compound & space group & theory & remark & result \\
\hline
antiperovskite InNNd$_3$ & - & r²SCAN & 4f moments left out & total magnetic moment 0.00 μB/formula unit \\
MoFeRhNi & I-4m2 & SCAN+rVV10 & - & total spin moment 2.57 μB/formula unit \\
tetragonal Ba$_2$Cu$_3$FeO$_8$Sr$_2$ & P$\bar{4}$m2, #115 & r²SCAN & - & magnetic moment 0.00 μB per formula unit \\
tetragonal GdNi$_2$P$_2$ & I4/mmm, #139 & r²SCAN & - & magnetic moment 0.00 μB/formula unit \\
tetragonal Al$_3$FeMn$_2$ & P4/mmm, #123 & r²SCAN & the magnetic order is undecided & magnetic moment 2.99 μB per formula unit \\
monoclinic H$_7$KMnTi & C2/m, #12 & GGA-PBE & - & magnetic moment per formula unit 0.00 μB \\
LuB & R-3m & GGA-PBE & - & total magnetic moment 0.00 μB per formula unit \\
tetragonal FeV & P4/mmm, #123 & v2-sregTM & doubtful; another spin order may be lower & total magnetic moment 0.87 μB per formula unit \\
trigonal Bi$_3$Li$_2$O$_{13}$SrTc & P$\bar{3}$, #147 & vdW-DF-cx & - & net magnetic moment 0.00 μB/formula unit \\
orthorhombic AlFe$_2$Pt$_3$ & Cmmm, #65 & HSE & - & net magnetic moment per formula unit 7.17 μB \\
eta-carbide-type ORh$_2$Zr$_4$ & - & r²SCAN & - & net magnetic moment 0.00 μB/formula unit \\
monoclinic Ge$_5$Pt$_2$ & C2/c, #15 & r²SCAN & - & total magnetic moment 0.00 μB per formula unit \\